## hafnium(IV) carbide (space group P6_3/mmc)
DFT (PBEsol) results
unit cell volume: 58.41 Å³
number of atoms in the cell: 4
volume per atom: 14.60 Å³

## MgNi8In3N2 (space group P2/m)
revTPSS results
volume of the unit cell: 338.8 Å³
number of atoms in the cell: 28

## 3R-copper(I) gallium oxide
r2SCAN+D4 results
unit cell volume (hexagonal axes): 129.4 Å³
number of atoms in the cell: 12
volume per atom: 10.78 Å³

## Ti3Pt (space group Pm-3m)
DFT (PBEsol) results
volume of the unit cell: 62.84 Å³
number of atoms in the cell: 4

## Cs2LiYCl6 (space group I4/mmm)
PET-MAD-S 1.6 (machine-learned potential) results
volume of the unit cell (Z = 2): 577.8 Å³

## Hf(TeO3)2 (space group R-3)
r2SCAN+rVV10 results
volume of the conventional unit cell (hexagonal axes): 489.5 Å³
number of formula units Z: 3

## YHg (space group Pm-3m)
PET-OMat-S (machine-learned potential) results
cell volume V: 51.70 Å³
number of atoms in the cell: 2

## C2N2Cl4 (space group P2_1/c)
r2SCAN+rVV10 results
cell volume (Z = 2): 308.2 Å³